First-principles data

Q: What does r2SCAN give for YPdAl (P2_1/m, No. 11)?
A: The ΔEf is -0.90 eV/atom.